[r2SCAN+rVV10] monoclinic Sc₆Sn₂BiTe₃ [C2/m, no. 12]: density of states at the Fermi energy including spin-orbit interaction = 0.26 per eV per atom
[r2SCAN with HSE06 band edges] monoclinic LaAg₃P₂S₈ [C2/c, no. 15], V(La) center: number of unpaired spins in charge state -1 = 0.00, number of unpaired spins in charge state -2 = 1, number of unpaired spins in charge state -3 = 0.00
[r2SCAN+rVV10] triclinic C₁₄H₁₈Br₂I₂N₂ [P1̄, no. 2]: single-crystal elastic constant C11 = 14.9 GPa, single-crystal elastic constant C12 = 7.5 GPa, single-crystal elastic constant C13 = 4.1 GPa, single-crystal elastic constant C22 = 20.2 GPa, single-crystal elastic constant C23 = 6.8 GPa, single-crystal elastic constant C33 = 34.8 GPa
[r2SCAN+rVV10 with HSE06 band edges] Co(0001)–zircon-type YVO₄(110) interface: φBn = 0.49 eV
[r2SCAN] orthorhombic Y₂IrAuAl₄ [Amm2, no. 38]: electron occupation of the 4d subshell per yttrium atom = 2.1, barycentre of the filled part of the Y 4d band referenced to the Fermi energy = -2.38 eV, electron occupation of the 5d subshell per iridium atom = 8.2, barycentre of the filled part of the Ir 5d band referenced to the Fermi energy = -2.92 eV, electron occupation of the 5d subshell per gold atom = 9.5, barycentre of the filled part of the Au 5d band referenced to the Fermi energy = -5.95 eV
[DD-RSH-CAM] scheelite zirconium germanate, Ge(Zr) center: (4+/2+) transition level above the valence band = 1.98 eV, (4+/2+) transition level below the conduction band = 4.99 eV, (2+/0) transition level above the valence band = 1.99 eV, (2+/0) transition level below the conduction band = 4.98 eV, (0/2-) transition level above the valence band = 4.37 eV, (0/2-) transition level below the conduction band = 2.60 eV
[r2SCAN with HSE06 band edges] monoclinic Mg₂Si₂As₃P [C2, no. 5], Ni(Mg) center, in the growth that favours it most: formation energy with the Fermi level at midgap = 1.24 eV
[r2SCAN] orthorhombic yttrium oxytelluride [Fddd, no. 70] (remark: without LO-TO splitting): highest Γ-point phonon frequency = 524 cm^-1
[HSEsol] PbCuAsS3 [Pmn21]: theoretical minimum vertical gap between the valence and conduction bands = 1.65 eV [experiment: band gap = 1.31 eV (orthorhombic)]
[r2SCAN] tetragonal Sr₂MgAu₄Ge₃ [P4̄m2, no. 115]: unscreened free-electron (Drude) plasma energy = 4.67 eV, smallest principal value of unscreened ħω_p = 4.54 eV, ħω of the lowest plasmon = 12.58 eV, solar absorptance of an opaque sample = 41 %, light transmittance τv of a 10 nm layer = 29 %, spectral width of the indefinite-permittivity range = 0.00 eV
[r2SCAN] hexagonal SrGa₂P₂ [P6₃/mmc, no. 194]: D_calc = 4.293 g/cc, average nearest-neighbor distance = 2.568 Å, lattice parameter along the a axis = 3.908 Å, lattice parameter c = 16.90 Å, ⟨dNN⟩ (Ga site, 4-fold coordination) = 2.448 Å
[r2SCAN] orthorhombic Hg₃BeSeTe₃ [Pmm2, no. 25]: frequency of the lowest Γ-point optical mode (negative values denote imaginary frequencies) = 16.86 cm^-1
[r2SCAN] tetragonal CaScRh₂ [P4/mmm, no. 123]: absolute value of the nuclear quadrupole coupling constant of scandium = 4.66 MHz, maximum scandium nuclear quadrupole resonance (NQR) frequency = 0.998 MHz, Vzz at the Rh nucleus = 0.85 ×10²¹ V/m², asymmetry parameter η of the Rh EFG tensor = 0.00
[r2SCAN] monoclinic barium molybdate [P2₁/m, no. 11]: energy above the convex hull = 55 meV per atom, atomization energy per atom = 5.88 eV atom⁻¹, D_calc = 4.79 g/cc [experiment: BaMoO4 (scheelite, I41/a): density = 4.975 g/cm³]
[r2SCAN] Pd4Ga3 [R-3]: real part of the relative permittivity at 633 nm = -7.5, Im(ε) at 633 nm = 16
[r2SCAN] Li8P2S [Immm]: mean Bader atomic volume of lithium = 3.6 Å³, mean Bader atomic volume of phosphorus = 43.0 Å³, mean Bader atomic volume of sulfur = 38.5 Å³
[r2SCAN+rVV10] Tl2PaBr4F2 [C2/m]: conduction-band effective mass = 9.40 m₀
[r2SCAN+U] triclinic CoTa₃(PO₄)₆ [P1, no. 1]: E_VBM − E_VBM(opposite spin) = 0.01 eV, opposite-spin conduction band edge above the CBM = 2.29 eV
[r2SCAN+rVV10] monoclinic Ag₃SbBr₂Cl₆ [C2/m, no. 12]: energy above the convex hull = 43 meV per atom, atomization energy per atom = 2.62 eV atom⁻¹, D_calc = 4.44 g/cc, SOC-corrected formation energy = -0.688 eV atom⁻¹
[DD-RSH-CAM] 4H-SiC [P63mc], Ba on C's site, site 2b at 1/3 2/3 0.44 (remark: further charges may be stable): (4+/3+) transition level above the valence band = 0.74 eV, (4+/3+) transition level below the conduction band = 2.62 eV, (3+/2+) triple donor level above the valence band = 1.18 eV, (3+/2+) triple donor level below the conduction band = 2.18 eV, (2+/+) double donor level above the valence band = 2.00 eV, (2+/+) double donor level below the conduction band = 1.36 eV
[r2SCAN] monoclinic Ag₂CdSiTeS₃ [Cm, no. 8]: mean Bader atomic volume of silver = 22.2 Å³, mean Bader atomic volume of cadmium = 21.5 Å³, mean Bader atomic volume of silicon = 8.2 Å³, mean Bader atomic volume of tellurium = 37.9 Å³, mean Bader atomic volume of sulfur = 27.2 Å³
[SevenNet-0 (machine-learned potential)] orthorhombic NbAuLi [Cmme, no. 67] (remark: doubtful: it relaxed to a cell whose proportions differ from the given one's by over 8%): shear modulus (VRH average) = 12.87 GPa, E_VRH = 36.38 GPa, elastic stiffness constant C11 = 70.59 GPa, elastic stiffness constant C12 = 67.75 GPa, elastic stiffness constant C13 = 67.98 GPa, elastic stiffness constant C33 = 85.47 GPa
[r2SCAN] Ca2TiO4 [Fddd]: ω_max = 821 cm^-1, maximum ωLO(Γ) = 821 cm^-1, ⟨ωph⟩ = 347 cm^-1, Debye temperature from the first moment of the phonon density of states = 666 K, maximum phonon gap width Δω_max = 195 cm^-1, zero-point energy correction = 64.6 meV per atom
[PET-MAD-S 1.6 (machine-learned potential)] ScRhCu2 [P4/mmm]: frequency of the lowest Γ-point optical mode (negative values denote imaginary frequencies) = 149.2 cm^-1
[r2SCAN] tetragonal Ag₂InGaSe₄ [I4̄, no. 82]: modulus of rigidity = 15 GPa, modulus of elasticity = 42 GPa
[r2SCAN+rVV10] Tl2HgSnSe4 [I-42m]: K0 = 31 GPa
[HSE06] tetragonal Ta₈NiSi₃ [P422, no. 89]: theoretical energy gap = 0.00 eV
[r2SCAN] tetragonal YCo₂Ge₂(001) surface [I4/mmm, no. 139]: surface energy = 1.45 J/m2
[r2SCAN+rVV10] tetragonal AgZn₂InSe₄ [I4̄2m, no. 121]: atomic volume = 24.9 Å3/atom
[r2SCAN + SOC] rhombohedral Co₂FePdSe₆ [R3, no. 146]: magnetocrystalline anisotropy constant = 0.53 MJ/m³, magnetocrystalline anisotropy (MCA) = 0.20 meV per magnetic atom, μ₀H_K = 6.4 T, hardness parameter κ = 3.89, BH_max limit = 9 kJ/m³, spin-only magnetisation = 0.21 T
[r2SCAN+rVV10] MgCl₂(0001) on top of t-HfO₂(101): work of separation (WoS) = 0.343 J/m2, shortest nearest-neighbour distance across the interface = 3.21 Å, interface dipole = -0.635 eV
[r2SCAN+rVV10] trigonal TlAgZrCl₆ [P3̄1c, no. 163]: electron effective mass mn* (density of states) = 3.4 m₀, effective density of states for electrons at room temperature = 1.6e+20 cm⁻³, CB1–CB2 separation = 0.00 eV, mh* = 2.2 m₀, hole DOS effective mass = 2.9 m₀, effective density of states in the valence band at room temperature = 1.3e+20 cm⁻³